Calculated properties

HISS run on In2Ga3BAs6 [Pmm2] finished: calculated energy gap = 1.0 eV
HSE06 run on Ag7TaS6 [Pc], strontium at the silver position (Sr_Ag), site 2a at 0.83 0.34 0.57 finished: (+/0) CTL above the VBM = 1.67 eV, (+/0) CTL below the CBM = 0.02 eV
PBEsol+U run on NiV2O6(010) surface [Amm2], 8.0 Å film finished: highest spin moment of any atom = 1.708 μ_B
r²SCAN+D4 run on Bi2Ge2Se5 [P-3m1], (0001) surface finished: surface energy σ = 0.1 J/m2
PBEsol+DMFT run on LaMnP2 [R-3m], on the lattice of LaTiP2 finished: largest local d moment surviving at long times in the paramagnet = 3.207 μ_B, max. instantaneous d moment = 3.450 μ_B
r2SCAN run on AcPdRuO6 [P-31c] finished: distance to the convex hull = 0.0 meV atom⁻¹, E_coh = 5.13 eV per atom, mass per unit volume = 6.96 g cm⁻³, formation energy E_f calculated with spin–orbit coupling (SOC) = -1.693 eV per atom
r2SCAN run on Pb2ZrSnO6 [Pm], -0.75% biaxial strain in the (001) plane finished: energy difference ΔE with respect to the unstrained lattice = 1.377 meV atom⁻¹, ⟨σ∥⟩ (tension positive) = -1.822 GPa
SG4 run on La2Au [Pnma] finished: D(E) averaged from about 0.4 eV below to about 0.4 eV above EF = 1.036 states/eV per atom
r2SCAN run on VW3P8 [Cm] finished: elastic modulus c44 = 138 GPa, elastic modulus c55 = 133 GPa, elastic modulus c66 = 121 GPa, elastic modulus c15 = 4.6 GPa, elastic modulus c25 = 2.3 GPa, elastic modulus c35 = -13.1 GPa
r2SCAN run on ScRhSi2 [Pnma] finished: EFG tensor eigenvalue Vzz for Sc = -2.01 ×10²¹ V/m², EFG asymmetry parameter η at the Sc site = 0.36, abs(CQ) for Sc = 10.7 MHz, maximum scandium nuclear quadrupole resonance (NQR) frequency = 2.26 MHz, EFG tensor eigenvalue Vzz for Rh = -3.47 ×10²¹ V/m², EFG asymmetry parameter η at the Rh site = 0.52
r2SCAN run on CoZnAs [P4/nmm] finished: first-neighbor distance r(Co–As) = 2.41 Å, first-neighbor distance r(Zn–As) = 2.48 Å
HSE06 run on MgLaAgIn(110) surface [F-43m], 7.7 Å film finished: D(E) averaged from about 0.2 eV below to about 0.2 eV above EF = 0.375 states/eV per atom
SevenNet-l3i5 (machine-learned potential) run on Cs3RbS2 [P-4m2] finished: bulk modulus B = 13 GPa
PBEsol run on InSc2Zr [P4/mmm] finished: E_form = -0.3 eV per atom
r2SCAN run on InGaSn6 [P4/mmm] finished: calculated energy gap = 0.0 eV
r2SCAN run on HfZrZn17 [R3m] finished: Hf 5d partial density of states at the Fermi level per eV per Hf atom = 0.88, Zr 4d partial density of states at the Fermi level per eV per Zr atom = 0.97, Zn 3d partial density of states at the Fermi level per eV per Zn atom = 0.006
r²SCAN+U run on double perovskite La2NiRuO6 finished: distance to the convex hull = 0.0 meV atom⁻¹, mass per unit volume = 7.19 g cm⁻³
r2SCAN run on SrCu4Ag [F-43m] finished: interband ε2 at 0.5 eV = 57, interband ε2 at 0.75 eV = 42, interband ε2 at 1 eV = 35, interband ε2 at 1.25 eV = 35, interband ε2 at 1.5 eV = 18, interband ε2 at 2 eV = 11
PBEsol run on Ag2Sn [Cmcm] finished: volume = 19 Å³/atom
r2SCAN run on Mo2Re2CN [P-6m2] finished: E_form = -0.2 eV per atom
HSE06 run on SrAgF5 [C2/c] finished: largest unsigned sphere-projected magnetic moment among silver sites = 0.98 μ_B, largest unsigned sphere-projected magnetic moment among fluorine sites = 0.16 μ_B
r2SCAN run on LiCuUS3 [Cmcm] finished: 300 K effective density of valence-band states NV = 4.4e+20 cm⁻³, energy offset ΔE to the next same-spin valence band = 0.00 eV, magnitude of the VBM offset between spin channels = 0.74 eV
PBEsol run on Sc3Mn2Pd [P4/mmm] finished: lowest Γ-point phonon frequency excluding acoustic modes (imaginary reported as negative) = 98.25 cm^-1
HSE06+SOC run on YCuSnS3 [P2_1/m], conduction electrons finished: 600 K Seebeck coefficient when doped to 1e+18 carriers per cubic centimeter = -621 uV/K, 600 K Seebeck coefficient when doped to 1e+19 carriers per cubic centimeter = -424 uV/K, 600 K Seebeck coefficient when doped to 1e+20 carriers per cubic centimeter = -236 uV/K, 600 K Seebeck coefficient when doped to 1e+21 carriers per cubic centimeter = -82 uV/K